Calculations on Sr2Pb in Pnma with r²SCAN yield a C11 of 32.6 GPa, a C12 of 16.8 GPa, a C13 of 14.0 GPa, a C22 of 48.7 GPa, a C23 of 21.7 GPa and a C33 of 48.4 GPa.